InSiTe in R-3m, interstitial H by DD-RSH-CAM => trap level E$_t$ − E$_v$ (+1/-1) 0.43 eV, trap depth E$_c$ − E$_t$ (+1/-1) 0.49 eV
orthorhombic BaSi$_2$ by DD-RSH-CAM with spin-orbit coupling => theoretical DD-RSH-CAM minimum direct gap minus fundamental gap 0.12 eV
Pd2RhS4 in Imma by r²SCAN => Bader partial charge averaged over Pd sites 0.44 e, Bader partial charge averaged over Rh sites 0.61 e, Bader partial charge averaged over S sites -0.37 e
SrPtIn in P21/m by r²SCAN => Fermi-level density of states 0.54 per eV per atom
h-YInO$_3$, In$_\text{Y}$, on the 4b lattice site, (x, y, z) = (1/3, 2/3, 0.04) by r²SCAN with HSE06 band edges => number of unpaired electrons in the +2 charge state 0.00, number of unpaired electrons in the +1 charge state 1, number of unpaired electrons in the 0 charge state 0.00
LiGaAl2As2Se2 in Pmc21 by r²SCAN => K$_0$ 53 GPa
Zr$_5$CBi$_3$ in P6$_3$/mcm, hexagonal by r²SCAN (remark: metallic, and in good metals electrons carry most of the heat) => B/G ratio 2.18, longitudinal speed of sound 4.21 km s⁻¹, shear wave velocity 2.25 km s⁻¹, average acoustic velocity 2.51 km s⁻¹, T$_{Debye}$ 270 K, minimum lattice thermal conductivity κ$_{min}$ 0.63 W/(m·K)
NaPuGe$_2$Br$_8$ in P-1, triclinic by r²SCAN+U => Pu magnetic moment 4.81 μ_B
NiAu$_2$O$_4$ in I4/mmm, tetragonal, temperature: 300, grain: 50 by Boltzmann equation in r²SCAN+U => Tr(κ$_{ph}$)/3 at 300 K from the phonon Boltzmann equation at the r2SCAN+U level 30.91 W/(m·K), lowest directional κ$_L$ at 300 K (r2SCAN+U, phonon BTE) 24.97 W/(m·K), r2SCAN+U Boltzmann-transport phonon thermal conductivity anisotropy factor (highest/lowest direction) at T = 300 K 1.36, mean fractional linewidth ⟨Γ/ω⟩ at T = 300 K from the r2SCAN+U phonon Boltzmann equation 0.40 %, proportion of κ$_{lat}$ due to intermode phonon tunnelling at 300 K (Boltzmann transport, r²SCAN+U) 1.00 %, κ$_l$,avg at T = 300 K and grain size d = 50 nm from r²SCAN+U 9.7 W/(m·K)
melt-quenched amorphous Ge$_{50}$Se$_{25}$S$_{25}$ (at.%) by r²SCAN+rVV10 (remark: a learned potential made the glass) => mean Born charge of Ge 2.00 e, mean Born charge of S -2.14 e, mean Born charge of Se -1.86 e
Ba$_2$SrY$_2$Cu$_2$PtO$_{10}$ in C2/m, monoclinic by HSE => theoretical smallest valence-to-conduction band separation at the same k-point 3.68 eV, theoretical E$_g$^SOC 3.54 eV
Cd$_2$Br$_3$F in C2/m, monoclinic by r²SCAN+rVV10 => E above hull 49 meV per atom, cohesive energy 2.70 eV atom⁻¹, mass per unit volume 4.77 g cm⁻³
Rb$_6$SnF$_{12}$ in R-3, rhombohedral by HSE => theoretical energy gap for one spin direction 7.59 eV
Sr$_2$CoF$_6$ in P2$_1$/c, monoclinic by HSE => largest magnitude of the magnetisation integrated over one Co-centred atomic sphere 2.62 μ_B
amorphous SiO$_2$/largely crystalline HfO$_2$ with a mixed oxide layer of 75% Ba and 25% Sc by r²SCAN with HSE06's opening (remark: a learned potential made the glass) => theoretical energy gap of the slab 4.739 eV
Rb$_2$Li$_2$SnO$_4$ in C2/m, monoclinic by r²SCAN => m$_e$* 0.42 m_0
Rb$_2$CaNpTe$_4$ in P2/m, monoclinic by r²SCAN+rVV10 => valence-band separation E$_{v1}$ − E$_{v2}$ within the VBM spin channel 0.20 eV
β-Ga$_2$O$_3$, Mg$_\text{Ga}$–F$_\text{O}$ center by HSE (remark: shallow levels aren't counted) => highest stable charge state 1 e, most negative stable charge state 0 e
Sn$_2$PtS$_3$Se$_3$ in P3m1, trigonal, at a pressure of 2 GPa by rVV10 => minimum optical phonon frequency ω$_{min}$ at the Γ point (imaginary modes negative) 28.62 cm-1
CaNi$_5$Al$_7$ in C2, monoclinic by r²SCAN+rVV10 => mean density of states in a window of roughly ±0.4 eV centred on E$_F$ 0.448 states/eV per atom
C$_{16}$H$_{26}$O$_2$S$_2$ in P-1, triclinic by r²SCAN+rVV10 => hole effective mass at 18° from the normal to the ac plane 7.2 m_0, m$_h$ at 17° to [001] 20 m_0, effective mass of holes at 3° to the bc-plane normal 36 m_0
CsBaSbBr$_6$ in P312, trigonal by LDA (remark: doubtful: it relaxed to a cell whose proportions differ from the given one's by over 8%) => K$_0$ 13 GPa
SrGeRuO5 in C2/c by r²SCAN and HSE06 => optical permittivity ε$_{opt}$ 5.52, ionic contribution to the dielectric constant 9.04, index of refraction 2.35, optical anisotropy Δn 0.858, below-bandgap Fresnel reflectance 0.162, electronic part of the polarisability (α$_{el}$) 14.7 Å³ per formula unit
CsMgBeBr5 in P1 by HSE => theoretical smallest direct gap 5.582 eV
perovskite YCrO$_3$, temp. 600 K by r²SCAN+U => phonon frequency below which 50% of the heat is carried for a grain size of 100 nm 91 cm-1, phonon frequency below which 90% of the heat is carried for a grain size of 100 nm 299 cm-1
TaSn2S2Se4 in C2/m, sheet, 1 layer by r²SCAN+D3(BJ) => mean density of states in a window of roughly ±0.2 eV centred on E$_F$ 0.167 states/eV per atom
HgV2O6 in Pbca by r²SCAN => theoretical smallest valence-to-conduction band separation at the same k-point 2.31 eV, theoretical E$_g$^SOC 2.25 eV
MgAgZn in Immm, orthorhombic by r²SCAN => formation energy -0.12 eV atom⁻¹
ordered MgSe$_{0.125}$Te$_{0.875}$ in Pmm2, orthorhombic by GGA-PBEsol => m$_e$* 0.18 m_0
(0001)-oriented TlTmSe$_2$ surface in R-3m, rhombohedral, a half-occupied layer of Tl termination above Se, from the bulk band edges by HSE (remark: 4f levels left out) => surface ionization energy 3.67 eV
(As$_4$S$_4$)(S$_8$)$_4$ in C222, orthorhombic, P$_\text{S}$ by the study of a defect (r²SCAN+rVV10, along one configuration coordinate) => width of the acceptor-related luminescence band at room temperature 0.23 eV, total Huang-Rhys (HR) factor of the defect centre 6.2
Dy5Au2Sb in I4/mcm by r²SCAN => width of the hyperbolic frequency range 0.00 eV, absorptive part ε$_2$ of the interband dielectric function averaged from 800 to 2500 nm 35